Calculated properties

## BaCa3Au6Cu2 (R3m)
hybrid DFT (HSE06) results
unit cell volume (hexagonal axes): 778.3 Å³
number of atoms in the cell: 36

## rock-salt sodium chloride
PBE+D2 results
unit cell volume: 181.1 Å³
number of atoms in the cell: 8
volume per atom: 22.63 Å³

## Ta₃NbW₂Cu₂ (No. 25)
DFT-PBEsol results
unit cell volume (8 atoms): 125.2 Å³
volume per atom: 15.65 Å³

## La₂FeCo (No. 160)
r2SCAN+rVV10 results
unit cell volume (hexagonal axes): 310.9 Å³
number of atoms in the cell: 12

## La5Pb2As (Pbam)
r2SCAN+rVV10 results
unit cell volume: 534.6 Å³
number of atoms in the cell: 16

## MgCd₇Te₁₆ (No. 148)
r2SCAN+rVV10 results
unit cell volume (hexagonal axes): 2204 Å³
number of formula units Z: 3

## Np₂O₂Cl₅ (No. 12)
r2SCAN+U results
unit cell volume: 477.9 Å³
number of atoms in the cell: 18

## Zn₆S₅Te (No. 8)
PET-OMat-S (machine-learned potential) results
unit cell volume (Z = 2): 519.7 Å³
volume per atom: 21.65 Å³

## NaZnHBr₂ (No. 47)
MACE-MPA-0 (machine-learned potential) results
unit cell volume: 101.7 Å³
number of atoms in the cell: 5
volume per atom: 20.34 Å³

## La2PtAs2 (P63/mmc)
DFT (r2SCAN) results
unit cell volume: 254.5 Å³
number of formula units Z: 2

## α-magnesium hydride (No. 136)
hybrid DFT (HSE06) results
unit cell volume (6 atoms): 60.30 Å³
volume per atom: 10.05 Å³

## Sr₂PdAg (No. 11)
DFT-PBEsol results
unit cell volume (Z = 2): 225.1 Å³

## V2Os2Al (I4/mmm)
DFT (r2SCAN) results
unit cell volume: 134.2 Å³
number of formula units Z: 2

## Li₂ZnIn₄Se₄S₂ (No. 164)
r2SCAN+rVV10 results
unit cell volume (Z = 2): 642.5 Å³

## Y₂Sc₂InN₅ (No. 139)
DFT-PBE results
unit cell volume: 264.7 Å³
number of atoms in the cell: 20

## Ti6Fe5Ge (Immm)
DFT (r2SCAN) results
unit cell volume: 334.3 Å³
number of atoms in the cell: 24

## ZrTiBSe (R3m)
DFT-PBEsol results
unit cell volume (hexagonal axes): 185.3 Å³
number of atoms in the cell: 12

## Y₂Pd₄Ga₃Al (No. 115)
DFT (r2SCAN) results
unit cell volume: 182.3 Å³
number of formula units Z: 1

## anatase-type tin dioxide
PET-MAD-S 1.6+D3(BJ) (machine-learned potential) results
unit cell volume: 162.9 Å³
number of formula units Z: 4
volume per atom: 13.58 Å³

## Mn₂Pt₆Ni (No. 69)
DFT (r2SCAN) results
remark: not the ground state
unit cell volume (36 atoms): 523.1 Å³
volume per atom: 14.53 Å³

## Ca₃SnSe₄ (No. 221)
r2SCAN+rVV10 results
unit cell volume: 208.6 Å³
number of atoms in the cell: 8

## HfZrVTe₆ (No. 156)
PBE+D3(BJ) results
unit cell volume: 239.7 Å³
number of formula units Z: 1
volume per atom: 26.63 Å³

## CaPdNiP2 (F222)
PET-OMat-S (machine-learned potential) results
unit cell volume: 314.6 Å³
number of formula units Z: 4

## In₂Ga₄P₃As₃ (No. 1)
DFT-PBE results
unit cell volume: 290.8 Å³
number of formula units Z: 1

## In₄Ga₂Sb₃As₃ (No. 156)
DFT-PBEsol results
unit cell volume (12 atoms): 353.6 Å³

## CaICl (P4/nmm)
DFT (r2SCAN) results
unit cell volume: 282.1 Å³
number of atoms in the cell: 6

## MgAg₅Au₄ (No. 2)
DFT (r2SCAN) results
unit cell volume: 173.5 Å³
number of formula units Z: 1

## Mn5Si3 (P63/mcm)
PET-OMat-S (machine-learned potential) results
unit cell volume: 187.4 Å³
number of formula units Z: 2

## HgZn₂SSe₂ (No. 8)
Stillinger-Weber (force field) results
unit cell volume (Z = 2): 281.6 Å³

## RbCuTe (No. 194)
DFT (r2SCAN) results
unit cell volume: 185.9 Å³
number of formula units Z: 2

## Co2Ni3Pt6 (I4/mmm)
DFT-PBEsol results
unit cell volume: 288.2 Å³
number of formula units Z: 2

## SrRh₂SiGe (No. 8)
MACE-MPA-0 (machine-learned potential) results
unit cell volume: 572.2 Å³
number of formula units Z: 6